Simulation summary

r²SCAN predicts that the zinc beryllium selenide Zn3BeSe4 (space group I-42m) (remark: signs depend on the cell's orientation) has an EO coefficient r63 of 1.70 pm/V and an EO coefficient r41 of 1.69 pm/V.

r²SCAN predicts that the Fe-Ir compound Fe3Ir5 (space group Cmmm) has a ΔE_f of -0.12 eV atom⁻¹.

the study of doping limits (r2SCAN, against HSE06's band edges) gives the cesium hafnium oxide Cs2HfO3 (space group Cmcm) an upper limit of the Fermi level under n-type doping, measured down from the CBM of 0.86 eV.

DFT-LDA gives CoGeNiSi (space group Pm) (-1% equibiaxial strain in (001)) a calculated E_g of 0.00 eV.

HSE06 + spin-orbit coupling gives Zn0.3125Cd0.6875S0.625Te0.375/GaSb on GaSb(110) (remark: this method failed a lab check: barrier for electrons) an electron barrier from Zn0.3125Cd0.6875S0.625Te0.375 into GaSb of 0.489 eV.

r2SCAN+rVV10 gives the barium lead chloride BaPbCl4 (space group P4/mmm) a ΔE_f of -2.21 eV atom⁻¹.

RPA on RPBE's orbitals, for r2SCAN's lowest face gives AlCNSi (space group P3m1) an E_surf (RPA) of 2.72 J/m2.

r2SCAN+rVV10 with HSE06 band edges predicts that a cubic TaN(100)/Cu2CdSiTe4(001) Schottky contact (remark: this method failed a lab check: a barrier's change between two metals on one substrate) has an n-type barrier height of 0.13 eV and a p-type barrier height of 1.01 eV.